Simulation summary

ZrN (P6₃/mmc, #194)
functional: WC
volume of the unit cell (Z = 2): 47.06 Å³
volume per atom: 11.77 Å³

V₃Rh (Cmcm, #63)
functional: r2SCAN meta-GGA
volume of the unit cell (Z = 4): 211.4 Å³

Sc₃CuZn₂CdSi₂ (Amm2, #38)
functional: r2SCAN meta-GGA
volume of the unit cell: 306.4 Å³
number of atoms in the cell: 18

Ag (Fm-3m)
functional: SevenNet-0 (machine-learned potential)
volume of the unit cell (4 atoms): 72.37 Å³

LaRh (Cmcm, #63)
functional: AM05
volume of the unit cell (Z = 4): 180.9 Å³
volume per atom: 22.61 Å³

HfPtPd2 (I4/mmm)
functional: HSE06 hybrid DFT
volume of the unit cell: 128.0 Å³
number of formula units Z: 2

Bi-IV (Cmce, #64)
functional: DFT (PBEsol)
volume of the unit cell (16 atoms): 493.6 Å³

MgGeSe₂ (P3̄m1, #164)
functional: HSE06 hybrid DFT
volume of the unit cell: 87.32 Å³
number of atoms in the cell: 4
volume per atom: 21.83 Å³